K3SbS3 (space group P213)
functional: r2SCAN+rVV10
volume: 29.5 Å³ per atom

amorphous Hf0.51Al0.33Ta0.16O1.915
functional: r2SCAN
remark: a learned potential made the glass
static dielectric constant: 15.614

amorphous Zr30Cu20Ni20Nb15Ti15
functional: r2SCAN
remark: a learned potential made the glass; this method failed its lab check
total thermal conductivity (600 K): 9.75 W/(m K)

YPd7 (space group Fm-3m)
functional: r2SCAN
colour CIELAB (L*): 78
colour CIELAB (a*): 1
colour CIELAB (b*): 3
colour CIELAB (C*): 3

CaMg2Co9 (space group R-3m)
functional: r2SCAN
remark: metallic, and in good metals electrons carry most of the heat
bulk over shear modulus: 2.42
longitudinal sound speed: 5.43 km/s
transverse sound speed: 2.81 km/s
mean sound speed: 3.14 km/s
Debye temperature: 392 K
minimum lattice thermal conductivity: 1.1 W/(m K)

Cr2Nb8O7 (space group I4/mmm)
functional: r2SCAN
density: 7.51 g/cm³
energy above competing phases: 17 meV/atom
cohesive energy: 6.42 eV/atom
states at Fermi level: 0.26 per eV per atom

Ba2CaAl2As4 (space group C2/m), vacant Al site, at the defect's most favorable μ limit
functional: r2SCAN+rVV10 with HSE06 band edges
remark: further charges may be stable
formation energy with Fermi level in mid gap: 0.97 eV

bismuthinite (Bi2S3) (space group Pnma), (201) slab, S-terminated, with 2 Bi beneath, from the bulk band edges
functional: HSE06
surface electron affinity: 4.00 eV

La2Cr2Si2N (space group C2/m)
functional: r2SCAN
electrons per atom (filled shells, Si 3p): 3.0
band centre from the Fermi level (filled shells, Si 3p): -2.50 eV
electrons per atom (filled shells, N 2p): 4.0
band centre from the Fermi level (filled shells, N 2p): -3.72 eV

La6Pd6P17 (space group I-43m)
functional: r2SCAN
mean Bader basin volume (La): 21.9 Å³
mean Bader basin volume (Pd): 19.4 Å³
mean Bader basin volume (P): 19.2 Å³

SrAuZnSn2 (space group I-4m2)
functional: r2SCAN
absorption of a small sphere in water (400 to 700 nm): 13 μm²/μm³
absorption of a small sphere in water (700 to 1350 nm): 7.5 μm²/μm³

BaPbHgO2I2 (space group Cm)
functional: LDA
calculated band gap: 2.26 eV